DFT results

1. orthorhombic SrIn [Fdd2, orthorhombic]: r2SCAN unit-cell volume (64 atoms) 2202 Å³, volume per atom 34.40 Å³
2. monoclinic Cd4MgHgSe5Te [Cm, monoclinic]: PBEsol unit cell volume 694.4 Å³, number of atoms in the cell 24, volume per atom 28.93 Å³
3. monoclinic AlGaN2 [Cm, monoclinic]: PBE unit cell volume 268.5 Å³, number of formula units Z 6
4. orthorhombic MoO3 (molybdenum trioxide) [Pna21, orthorhombic]: r²SCAN+U unit cell volume (16 atoms) 220.6 Å³
5. trigonal Al2MoO6 [P-31m, trigonal]: vdW-DF-C09 volume of the unit cell 84.74 Å³, number of atoms in the cell 9
6. monoclinic CaZnTeO5 [C2/c, monoclinic]: r2SCAN unit cell volume (Z = 4) 414.6 Å³
7. tetragonal Ba2TaSnO6 [P4/mmm, tetragonal]: MACE-MPA-0 (machine-learned potential) unit cell volume (10 atoms) 153.4 Å³, volume per atom 15.34 Å³
8. orthorhombic MgSn2O3 [Pnma, orthorhombic]: HSE06 unit cell volume 379.9 Å³, number of formula units Z 4
9. monoclinic Ba2SrWO6 [C2/m, monoclinic]: HSE06 conventional cell volume (Z = 2) 315.3 Å³
10. CdZnS2 [P3m1]: PBEsol volume of the unit cell 87.70 Å³, number of formula units Z 1
11. orthorhombic Ca3SbAs [Cmce, orthorhombic]: r²SCAN+rVV10 unit cell volume (Z = 8) 1184 Å³
12. Zn3PdAg [C2/c]: PET-OMAD-S (machine-learned potential) unit cell volume (Z = 4) 287.2 Å³